Computed values

formula	space group	theory	zz component of the Sc electric-field-gradient tensor in its principal axis system [×10²¹ V/m²]	quadrupole asymmetry parameter for scandium	magnitude of CQ(Sc) [MHz]	maximum scandium nuclear quadrupole resonance (NQR) frequency [MHz]	zz component of the Zr electric-field-gradient tensor in its principal axis system [×10²¹ V/m²]	quadrupole asymmetry parameter for zirconium
ScMg6Zr	P4/mmm	r2SCAN meta-GGA	0.23	0.00	1.23	0.264	-1.80	0.00